Computed values

Calculations on NbMoAl6 in No. 123 with PBEsol+DMFT yield a linear specific heat coefficient γ of 12.264 mJ/(mol K²).
Calculations on Cr2VS4 in No. 8 with r2SCAN yield a lattice vibrational entropy at 50 K of 7.0 J/(mol K), a lattice vibrational entropy at 100 K of 37.1 J/(mol K), a lattice vibrational entropy at 200 K of 109.2 J/(mol K), a lattice vibrational entropy at 298 K of 166.6 J/(mol K), a lattice vibrational entropy at 600 K of 280.7 J/(mol K) and a lattice vibrational entropy at 1000 K of 368.2 J/(mol K).